Task: estimate the r²SCAN result for Ba3NpO9Zn2 in P-3m1.
Answer: Ba 5d projected DOS at the Fermi level (states/eV per Ba atom) 0.007, Zn 3d projected DOS at the Fermi level (states/eV per Zn atom) 0.10, Np 6d projected DOS at the Fermi level (states/eV per Np atom) 0.002, Np 5f projected DOS at the Fermi level (states/eV per Np atom) 0.27 and O 2p projected DOS at the Fermi level (states/eV per O atom) 0.15

Q: What does r²SCAN+U give for a random alloy of Ni0.5Zn0.5CO3 in R-3c?
A: The ΔE_mix is 0.7 meV/atom, the interaction parameter Ω is 0.014 eV per shared site, the net spin moment ms is 0.00 Bohr magnetons per atom, the ρ is 4.42 g/cm3 and the excess volume over the linear Vegard interpolation between end members is 0.0 %.

Q: What does r²SCAN+U give for pyroxene CaCoGe2O6?
A: The bulk modulus divided by modulus of rigidity is 2.12, the compressional wave velocity is 6.12 km s⁻¹, the sound velocity vT (shear mode) is 3.29 km s⁻¹, the mean sound velocity vm is 3.68 km s⁻¹, the ΘD is 479 K and the glass limit of κ_lat is 1.4 W/(m K).

Task: estimate the PBEsol+DMFT result for FeCoNi2 in P-3m1.
Answer: maximum dynamically screened moment of a d shell in the paramagnetic state 1.796 μB and maximum instantaneous local moment of a d shell 2.376 μB

Q: What does r²SCAN+U+rVV10 give for NH4NiPO4·6H2O in Pmn2_1?
A: The energy above the convex hull is 0.0 meV/atom and the ρ is 2.02 g/cm3.

Task: estimate the r²SCAN with HSE06 band edges result for antisite Ca on the Ge sublattice in Ca4GeP4 in P4_2/nmc (at the defect's most favorable μ limit) (remark: further charges may be stable).
Answer: formation energy in the +2 charge state with the Fermi level at the valence band maximum 2.66 eV, formation energy in the +1 charge state with the Fermi level at the valence band maximum 3.04 eV, formation energy in the 0 charge state with the Fermi level at the valence band maximum 3.27 eV, formation energy in the -1 charge state with the Fermi level at the valence band maximum 3.92 eV and formation energy in the -2 charge state with the Fermi level at the valence band maximum 4.11 eV

Task: estimate the r²SCAN+U result for Co5Mn3O16 in Cm.
Answer: elastic stiffness constant C46 2.4 GPa

Q: What does r²SCAN+U+rVV10 and HSE06 give for Fe3(SO4)2(OH)5·2H2O in P1 (remark: signs depend on the cell's orientation)?
A: The e21 is 0.06 C m⁻², the e22 is 0.09 C m⁻², the e23 is 0.21 C m⁻², the e24 is -0.07 C m⁻², the e25 is 0.13 C m⁻² and the e26 is 0.02 C m⁻².

Task: estimate the HSE06+SOC result for hole carriers in Br2NbS2 in P-1.
Answer: Seebeck coefficient α for a doping density of 1e+18/cm³ at room temperature 673 uV/K, Seebeck coefficient α for a doping density of 1e+19/cm³ at room temperature 474 uV/K, Seebeck coefficient α for a doping density of 1e+20/cm³ at room temperature 278 uV/K and Seebeck coefficient α for a doping density of 1e+21/cm³ at room temperature 96 uV/K

Q: What does TPSSh give for ZrPtS4 in P2/m (+0.5% uniaxial strain along [001])?
A: The theoretical VBM–CBM gap is 1.30 eV.

Task: estimate the r²SCAN result for Ni2Te3 in R-3c.
Answer: Im ε_inter at ħω = 3 eV 10 and Im ε_inter at ħω = 5 eV 5.1

Q: What does DD-r²SCANH give for C10H4N2S2 in P-1?
A: The theoretical minimum direct energy gap is 3.730 eV.